## SiC₂H₃F₃ [#28]
r2SCAN+rVV10 results
volume of the unit cell (Z = 2): 188.8 Å³

## BaPdSn₃ [#107]
r²SCAN results
unit-cell volume: 273.1 Å³
number of atoms in the cell: 10
volume per atom: 27.31 Å³

## SnSbO₂Cl [#63]
PBEsol results
unit cell volume: 350.3 Å³
number of atoms in the cell: 20

## Tm₅NiPb₃ [#193]
PBE results
unit cell volume: 468.7 Å³
number of atoms in the cell: 18

## GeSi₃ [#160]
GFN1-xTB (tight binding) results
volume of the unit cell (hexagonal axes): 270.3 Å³
number of formula units Z: 3

## Zr₂OsSi₂ [#12]
r2SCAN+rVV10 results
volume of the unit cell: 338.8 Å³
number of formula units Z: 4

## BaCdInBi2 [P63/mmc]
r2SCAN+rVV10 results
volume of the conventional unit cell (Z = 4): 714.8 Å³

## Nb6MoCr [I4/mmm]
r²SCAN results
volume of the unit cell (16 atoms): 272.3 Å³

## Mg₂HfTaN₄ [#10]
r²SCAN results
volume of the unit cell: 86.00 Å³
number of formula units Z: 1
volume per atom: 10.75 Å³

## Lu2YN3 [Immm]
PBE results
volume of the unit cell: 167.1 Å³
number of formula units Z: 2
volume per atom: 13.92 Å³

## TiCoBi [#216]
r²SCAN results
unit cell volume (Z = 4): 214.6 Å³

## rock salt AgI
PET-MAD-S 1.6+D3(BJ) (machine-learned potential) results
conventional cell volume (Z = 4): 227.0 Å³

## LaCrAsS [P4/nmm]
PET-OMat-S (machine-learned potential) results
unit cell volume: 189.6 Å³
number of atoms in the cell: 8
volume per atom: 23.70 Å³

## Ti₂Mn₂Co₂GaAl [#115]
LDA results
cell volume: 93.73 Å³
number of formula units Z: 1

## ordered In₀.₂₅Ga₀.₂₅Al₀.₅Sb₀.₇₅As₀.₂₅ [#8]
PET-OMat-S (machine-learned potential) results
unit cell volume: 477.9 Å³
number of atoms in the cell: 16

## Sc₃IrGe₃ [#62]
r²SCAN results
unit cell volume: 504.3 Å³
number of formula units Z: 4
volume per atom: 18.01 Å³